First-principles data

Ag3 Al3 Co2 [P4/mmm, no. 123] | PBEsol+DMFT | Sommerfeld parameter γ: 20.160 mJ/(mol K²)